Formula	Space group	Functional	Result
FeB-type TiSi	Pnma	PET-OMAD-S (machine-learned potential)	unit cell volume 116.0 Å³; number of formula units Z 4
Ta4NbC4	I4/m	r²SCAN+SOC	unit cell volume (Z = 2) 218.6 Å³; volume per atom 12.14 Å³
Pt	Fm-3m	vdW-DF2	unit cell volume 69.22 Å³; number of atoms in the cell 4
Ca4SiGeO8	Cmmm	DFT (PBEsol)	unit cell volume 312.0 Å³; number of formula units Z 2; volume per atom 11.14 Å³